* TiCrC2 (#194): r2SCAN+DMFT at 600 K with a fixed double counting magnetic ions' share of the states at the poorer edge of the gap by DMFT, taken as 0 if there is no gap or a wide band sets it 0.00 %, electronic heat capacity coefficient by DMFT 0.96 mJ/(mol K²)
* Ba3Sr2Ca (Cmmm): r²SCAN cohesive energy 1.96 eV/atom, states at Fermi level 1.04 per eV per atom, unenhanced Sommerfeld coefficient 14.76 mJ/(mol K²), density 2.97 g/cm³